r2SCAN meta-GGA run on Sc6SeS3 (P21/m) finished: scandium 3d density of states at the Fermi energy per eV per scandium atom = 0.65, selenium 4p density of states at the Fermi energy per eV per selenium atom = 0.037, sulfur 3p density of states at the Fermi energy per eV per sulfur atom = 0.043
r2SCAN meta-GGA run on TiPt5Si (P4/mmm) finished: titanium 3d density of states at the Fermi energy per eV per titanium atom = 0.75, platinum 5d density of states at the Fermi energy per eV per platinum atom = 0.070, silicon 3p density of states at the Fermi energy per eV per silicon atom = 0.093
r2SCAN meta-GGA run on TiNb5Pt2 (P-4m2) finished: titanium 3d density of states at the Fermi energy per eV per titanium atom = 0.49, niobium 4d density of states at the Fermi energy per eV per niobium atom = 0.93, platinum 5d density of states at the Fermi energy per eV per platinum atom = 0.43
r2SCAN meta-GGA run on Ti2Ge3Si (Pmma) finished: titanium 3d density of states at the Fermi energy per eV per titanium atom = 0.55, germanium 4s density of states at the Fermi energy per eV per germanium atom = 0.006, germanium 4p density of states at the Fermi energy per eV per germanium atom = 0.067, silicon 3p density of states at the Fermi energy per eV per silicon atom = 0.083
r2SCAN meta-GGA run on Pd8AgSe2 (Cm) finished: palladium 4d density of states at the Fermi energy per eV per palladium atom = 0.45, silver 4d density of states at the Fermi energy per eV per silver atom = 0.081, selenium 4p density of states at the Fermi energy per eV per selenium atom = 0.52
r2SCAN+rVV10 run on La8Sb4AsTe3 (R-3m) finished: tellurium 5s density of states at the Fermi energy per eV per tellurium atom = 0.003, tellurium 5p density of states at the Fermi energy per eV per tellurium atom = 0.062
r2SCAN meta-GGA run on MnPd8Te2 (C2/m) finished: manganese 3d density of states at the Fermi energy per eV per manganese atom = 0.15, palladium 4d density of states at the Fermi energy per eV per palladium atom = 0.30, tellurium 5s density of states at the Fermi energy per eV per tellurium atom = 0.048, tellurium 5p density of states at the Fermi energy per eV per tellurium atom = 0.46
r2SCAN meta-GGA run on VFe2Ir5 (Fmm2) finished: vanadium 3d density of states at the Fermi energy per eV per vanadium atom = 1.05, iron 3d density of states at the Fermi energy per eV per iron atom = 0.56, iridium 5d density of states at the Fermi energy per eV per iridium atom = 0.57
r2SCAN meta-GGA run on Y2Pd2Bi (P4/mbm) finished: yttrium 4d density of states at the Fermi energy per eV per yttrium atom = 0.80, palladium 4d density of states at the Fermi energy per eV per palladium atom = 0.15, bismuth 6s density of states at the Fermi energy per eV per bismuth atom = 0.043, bismuth 6p density of states at the Fermi energy per eV per bismuth atom = 0.48
r2SCAN meta-GGA run on IrIn8Bi2 (P-1) finished: iridium 5d density of states at the Fermi energy per eV per iridium atom = 0.39, indium 5s density of states at the Fermi energy per eV per indium atom = 0.087, indium 5p density of states at the Fermi energy per eV per indium atom = 0.24, bismuth 6s density of states at the Fermi energy per eV per bismuth atom = 0.047, bismuth 6p density of states at the Fermi energy per eV per bismuth atom = 0.39
r2SCAN meta-GGA run on Cs3Ba2CeO6 (C2/m) finished: barium 5d density of states at the Fermi energy per eV per barium atom = 0.078, cerium 5d density of states at the Fermi energy per eV per cerium atom = 0.026, cerium 4f density of states at the Fermi energy per eV per cerium atom = 0.48, oxygen 2p density of states at the Fermi energy per eV per oxygen atom = 1.34
r2SCAN meta-GGA run on La4Co3Al16 (P4/mmm) finished: lanthanum 5d density of states at the Fermi energy per eV per lanthanum atom = 0.26, lanthanum 4f density of states at the Fermi energy per eV per lanthanum atom = 0.054, cobalt 3d density of states at the Fermi energy per eV per cobalt atom = 0.37, aluminum 3p density of states at the Fermi energy per eV per aluminum atom = 0.14
r2SCAN meta-GGA run on Hf2Ti4Ga3N3 (C2/c) finished: hafnium 5d density of states at the Fermi energy per eV per hafnium atom = 0.38, titanium 3d density of states at the Fermi energy per eV per titanium atom = 0.72, gallium 4s density of states at the Fermi energy per eV per gallium atom = 0.015, gallium 4p density of states at the Fermi energy per eV per gallium atom = 0.14, nitrogen 2p density of states at the Fermi energy per eV per nitrogen atom = 0.042
r2SCAN meta-GGA run on CoRhPt6 (P4/mmm) finished: cobalt 3d density of states at the Fermi energy per eV per cobalt atom = 1.68, rhodium 4d density of states at the Fermi energy per eV per rhodium atom = 1.32, platinum 5d density of states at the Fermi energy per eV per platinum atom = 0.78
r2SCAN meta-GGA run on beta-PdBi finished: palladium 4d density of states at the Fermi energy per eV per palladium atom = 0.24, bismuth 6s density of states at the Fermi energy per eV per bismuth atom = 0.052, bismuth 6p density of states at the Fermi energy per eV per bismuth atom = 0.46
r2SCAN meta-GGA run on Zr5GeBi2 (Pbam) finished: zirconium 4d density of states at the Fermi energy per eV per zirconium atom = 0.88, germanium 4s density of states at the Fermi energy per eV per germanium atom = 0.017, germanium 4p density of states at the Fermi energy per eV per germanium atom = 0.13, bismuth 6s density of states at the Fermi energy per eV per bismuth atom = 0.006, bismuth 6p density of states at the Fermi energy per eV per bismuth atom = 0.081
r2SCAN meta-GGA run on Zr6Rh7Al16 (Fm-3m) finished: zirconium 4d density of states at the Fermi energy per eV per zirconium atom = 0.97, rhodium 4d density of states at the Fermi energy per eV per rhodium atom = 0.43, aluminum 3p density of states at the Fermi energy per eV per aluminum atom = 0.25
r2SCAN meta-GGA run on CaPd4Ga8 (I4/mmm) finished: calcium 3d density of states at the Fermi energy per eV per calcium atom = 0.45, palladium 4d density of states at the Fermi energy per eV per palladium atom = 0.21, gallium 4s density of states at the Fermi energy per eV per gallium atom = 0.078, gallium 4p density of states at the Fermi energy per eV per gallium atom = 0.24
r2SCAN meta-GGA run on K3Pd2O4 (Cmcm) finished: palladium 4d density of states at the Fermi energy per eV per palladium atom = 0.63, oxygen 2p density of states at the Fermi energy per eV per oxygen atom = 0.37
r2SCAN+rVV10 run on Bi3Te (Pmm2) finished: bismuth 6s density of states at the Fermi energy per eV per bismuth atom = 0.046, bismuth 6p density of states at the Fermi energy per eV per bismuth atom = 0.78, tellurium 5s density of states at the Fermi energy per eV per tellurium atom = 0.085, tellurium 5p density of states at the Fermi energy per eV per tellurium atom = 0.28
r2SCAN meta-GGA run on Ta4Nb3Re (P4/mmm) finished: tantalum 5d density of states at the Fermi energy per eV per tantalum atom = 0.81, niobium 4d density of states at the Fermi energy per eV per niobium atom = 1.04, rhenium 5d density of states at the Fermi energy per eV per rhenium atom = 0.32
r2SCAN meta-GGA run on Zr2Ru5AlB2 (P4/mbm) finished: zirconium 4d density of states at the Fermi energy per eV per zirconium atom = 0.37, ruthenium 4d density of states at the Fermi energy per eV per ruthenium atom = 0.76, aluminum 3p density of states at the Fermi energy per eV per aluminum atom = 0.18, boron 2p density of states at the Fermi energy per eV per boron atom = 0.098
r2SCAN meta-GGA run on TiNb5Mn6 (Immm) finished: titanium 3d density of states at the Fermi energy per eV per titanium atom = 0.16, niobium 4d density of states at the Fermi energy per eV per niobium atom = 0.16, manganese 3d density of states at the Fermi energy per eV per manganese atom = 0.34
r2SCAN meta-GGA run on LaPtSn2 (Cmcm) finished: lanthanum 5d density of states at the Fermi energy per eV per lanthanum atom = 0.55, lanthanum 4f density of states at the Fermi energy per eV per lanthanum atom = 0.097, platinum 5d density of states at the Fermi energy per eV per platinum atom = 0.18, tin 5s density of states at the Fermi energy per eV per tin atom = 0.038, tin 5p density of states at the Fermi energy per eV per tin atom = 0.26
r2SCAN meta-GGA run on V3Rh (Immm) finished: vanadium 3d density of states at the Fermi energy per eV per vanadium atom = 0.81, rhodium 4d density of states at the Fermi energy per eV per rhodium atom = 0.53
r2SCAN meta-GGA run on MnPd5Sn3 (P63/mcm) finished: manganese 3d density of states at the Fermi energy per eV per manganese atom = 0.21, palladium 4d density of states at the Fermi energy per eV per palladium atom = 0.19, tin 5s density of states at the Fermi energy per eV per tin atom = 0.048, tin 5p density of states at the Fermi energy per eV per tin atom = 0.31
r2SCAN meta-GGA run on Zr3Mn2Au (P4/mmm) finished: zirconium 4d density of states at the Fermi energy per eV per zirconium atom = 0.80, manganese 3d density of states at the Fermi energy per eV per manganese atom = 0.45, gold 5d density of states at the Fermi energy per eV per gold atom = 0.078
r2SCAN meta-GGA run on ScMn3Rh4 (Im-3m) finished: scandium 3d density of states at the Fermi energy per eV per scandium atom = 0.20, manganese 3d density of states at the Fermi energy per eV per manganese atom = 0.54, rhodium 4d density of states at the Fermi energy per eV per rhodium atom = 0.62
r2SCAN meta-GGA run on LaZn2Ge2 (P4/nmm) finished: lanthanum 5d density of states at the Fermi energy per eV per lanthanum atom = 0.38, lanthanum 4f density of states at the Fermi energy per eV per lanthanum atom = 0.13, zinc 3d density of states at the Fermi energy per eV per zinc atom = 0.008, germanium 4s density of states at the Fermi energy per eV per germanium atom = 0.031, germanium 4p density of states at the Fermi energy per eV per germanium atom = 0.19
r2SCAN+rVV10 run on BaCaAu4Bi2 (R-3m) finished: barium 5d density of states at the Fermi energy per eV per barium atom = 0.49, calcium 3d density of states at the Fermi energy per eV per calcium atom = 0.23, gold 5d density of states at the Fermi energy per eV per gold atom = 0.081, bismuth 6s density of states at the Fermi energy per eV per bismuth atom = 0.032, bismuth 6p density of states at the Fermi energy per eV per bismuth atom = 0.63
r2SCAN meta-GGA run on Ti2CAs (R3m) finished: titanium 3d density of states at the Fermi energy per eV per titanium atom = 0.91, carbon 2p density of states at the Fermi energy per eV per carbon atom = 0.11, arsenic 4s density of states at the Fermi energy per eV per arsenic atom = 0.013, arsenic 4p density of states at the Fermi energy per eV per arsenic atom = 0.53
r2SCAN meta-GGA run on Sr3IrGe3 (Cmcm) finished: strontium 4d density of states at the Fermi energy per eV per strontium atom = 0.31, iridium 5d density of states at the Fermi energy per eV per iridium atom = 0.70, germanium 4s density of states at the Fermi energy per eV per germanium atom = 0.017, germanium 4p density of states at the Fermi energy per eV per germanium atom = 0.42